Simulation summary

compound; symmetry; theory; photon-energy span of the optically clear window above the lowest-lying plasmon mode [eV]; hyperbolic bandwidth [eV]; CIELAB chroma C*ab; CIE L*; red–green coordinate a*; CIELAB yellow-blue coordinate b*
K8 Mo7 O24 Ta1; #221; r2SCAN meta-GGA; 1.23; 0.00; 65; 35; 64; -5